{"compound": "orthorhombic Al6NiCu3", "space_group": "Amm2, orthorhombic", "method": "HSE06", "unit cell volume [Å³]": 275.2, "number of formula units Z": 2}
{"compound": "tetragonal Al4PdTb2Ge2", "space_group": "I4/mmm, tetragonal", "method": "r²SCAN", "volume of the unit cell [Å³]": 346.0, "number of atoms in the cell": 18}
{"compound": "orthorhombic Al2Ni2CoTi", "space_group": "Amm2, orthorhombic", "method": "r²SCAN", "cell volume (12 atoms) [Å³]": 148.0}
{"compound": "α-CsCl", "space_group": "Pm-3m", "method": "PBEsol", "unit cell volume [Å³]": 67.48, "number of formula units Z": 1}
{"compound": "Cu3PSe4", "space_group": "P-43m", "method": "r²SCAN", "conventional cell volume (8 atoms) [Å³]": 164.0}
{"compound": "orthorhombic CuNiHf2", "space_group": "Amm2, orthorhombic", "method": "SevenNet-0 (machine-learned potential)", "unit cell volume [Å³]": 134.0, "number of atoms in the cell": 8}
{"compound": "orthorhombic ZnNiPdCa2", "space_group": "Imm2, orthorhombic", "method": "PET-OMat-S (machine-learned potential)", "unit cell volume [Å³]": 205.5, "number of formula units Z": 2}
{"compound": "cubic TaSc6SbO2", "space_group": "Fm-3m, cubic", "method": "r²SCAN+rVV10", "cell volume (40 atoms) [Å³]": 689.1}
{"compound": "NbVF6", "space_group": "I4/mmm", "method": "PBEsol", "unit cell volume [Å³]": 252.8, "number of atoms in the cell": 16, "volume per atom [Å³]": 15.80}
{"compound": "orthorhombic WNbTe4", "space_group": "Pmn21, orthorhombic", "method": "PBE+D3(BJ)", "unit cell volume [Å³]": 296.2, "number of formula units Z": 2}
{"compound": "NbWSi4", "space_group": "Amm2", "method": "PET-OMAD-S (machine-learned potential)", "cell volume V (12 atoms) [Å³]": 168.5}
{"compound": "In2Al4Te5Se", "space_group": "Cm", "method": "rev-vdW-DF2", "cell volume [Å³]": 764.0, "number of formula units Z": 2, "volume per atom [Å³]": 31.83}